crystal & space group & method & result \\
\hline
Ag6In3Al & P21/m & DFT-r2SCAN & resistivity times mean free path along worst axis 15.1 ×10⁻¹⁶ Ω m² \\
Y₄ZnSi₃ & Pmm2 & DFT-r2SCAN & resistivity times mean free path along worst axis 68.2 ×10⁻¹⁶ Ω m²; spin polarisation of current 54 % \\
NiPO₄ & Pnma & r2SCAN+U & resistivity times mean free path along worst axis 195 ×10⁻¹⁶ Ω m²; spin polarisation of current 100 % \\
Ta₄SnB₃ & P6₃/mmc & DFT-r2SCAN & resistivity times mean free path along worst axis 31.3 ×10⁻¹⁶ Ω m² \\
TiTaPdCu & P4mm & DFT-r2SCAN & resistivity times mean free path along worst axis 20.9 ×10⁻¹⁶ Ω m² \\
Ca2Ni4Sn3Ge & P-4m2 & DFT-r2SCAN & resistivity times mean free path along worst axis 29.4 ×10⁻¹⁶ Ω m² \\
Sr₂Zn & Pnma & DFT-r2SCAN & resistivity times mean free path along worst axis 58.5 ×10⁻¹⁶ Ω m²; spin polarisation of current -13 % \\
MnPd₃In₂ & P4/mmm & DFT-r2SCAN & resistivity times mean free path along worst axis 15.4 ×10⁻¹⁶ Ω m² \\
La₂Mg₅Ag₅ & Pmmm & DFT-r2SCAN & resistivity times mean free path along worst axis 19.9 ×10⁻¹⁶ Ω m² \\
Nd2Co3Ge5 & Ibam & DFT-r2SCAN & resistivity times mean free path along worst axis 24.5 ×10⁻¹⁶ Ω m²; spin polarisation of current 22 % \\
Zr₃Ir₂PdZnGa₂ & Amm2 & DFT-r2SCAN & resistivity times mean free path along worst axis 37.9 ×10⁻¹⁶ Ω m² \\
MnAuTe4 & P2/m & r2SCAN+rVV10 & resistivity times mean free path along worst axis 37.1 ×10⁻¹⁶ Ω m²; spin polarisation of current 83 % \\
FePd₃Pt₂ & Cmmm & DFT-r2SCAN & resistivity times mean free path along worst axis 11.4 ×10⁻¹⁶ Ω m²; spin polarisation of current 29 % \\
Mg4Pt15In & P4/mmm & DFT-r2SCAN & resistivity times mean free path along worst axis 13.6 ×10⁻¹⁶ Ω m² \\
Sc2Ti3Ga4 & P21/c & DFT-r2SCAN & resistivity times mean free path along worst axis 37.7 ×10⁻¹⁶ Ω m²; spin polarisation of current 29 % \\
CoTe2 & P-3m1 & r2SCAN+rVV10 & resistivity times mean free path along worst axis 29.1 ×10⁻¹⁶ Ω m² \\